- O4TiZr (Pc, monoclinic), neutral point defect V_O (site 1 of 4), 24-atom cell: PBEsol average outward breathing displacement of the defect's nearest neighbours 0.024 Å, maximum atomic displacement in the host lattice 0.115 Å